P2 Pd2 Tb1 (I4/mmm) was studied in PBEsol, harmonic, at constant volume, where its harmonic heat capacity at 298 K by PBEsol equals 115.5 J/(mol K). Rh$_2$BeH$_2$ (#139) was studied in PBEsol, harmonic, at constant volume, where its harmonic heat capacity at 298 K by PBEsol equals 76.5 J/(mol K). Within PBEsol, harmonic, at constant volume, La$_2$BiBr$_2$ (#166) is found to have a harmonic heat capacity at 298 K by PBEsol of 122.5 J/(mol K). LaLuCu$_2$ (#225) was studied in PBEsol, harmonic, at constant volume, where its harmonic heat capacity at 298 K by PBEsol equals 98.0 J/(mol K). Within PBEsol, harmonic, at constant volume, PdAuAl$_4$ (#141) is found to have a harmonic heat capacity at 298 K by PBEsol of 136.8 J/(mol K). SrMgBiH (P3m1) (element: Sr) was studied in PBEsol, harmonic, at constant volume, where its harmonic heat capacity at 298 K by PBEsol equals 82.4 J/(mol K). CaNiSi$_3$ (#107) was studied in PBEsol, harmonic, at constant volume, where its harmonic heat capacity at 298 K by PBEsol equals 110.5 J/(mol K). Within PBEsol, harmonic, at constant volume, KMgAlP$_2$ (#119) (element: K) is found to have a harmonic heat capacity at 298 K by PBEsol of 111.5 J/(mol K). BaAgCu3Se3 (Cmcm) (element: Cu) was studied in PBEsol, harmonic, at constant volume, where its harmonic heat capacity at 298 K by PBEsol equals 192.8 J/(mol K). Within PBEsol, harmonic, F6 Li2 U1 (P31m) is found to have a harmonic heat capacity at 298 K by PBEsol of 195.3 J/(mol K). Within PBEsol, harmonic, at constant volume, Sm2InGe2 (P4/mbm) is found to have a harmonic heat capacity at 298 K by PBEsol of 121.0 J/(mol K). Within PBEsol, harmonic, at constant volume, LiErS$_2$ (#186) is found to have a harmonic heat capacity at 298 K by PBEsol of 91.6 J/(mol K). Within PBEsol, harmonic, at constant volume, delafossite CuRhO$_2$ (element: Cu) is found to have a harmonic heat capacity at 298 K by PBEsol of 74.4 J/(mol K). Within PBEsol, harmonic, at constant volume, Li$_2$RhIn (#216) is found to have a harmonic heat capacity at 298 K by PBEsol of 88.4 J/(mol K). Within PBEsol, harmonic, at constant volume, BeCo2O4 (Fd-3m) is found to have a harmonic heat capacity at 298 K by PBEsol of 112.0 J/(mol K).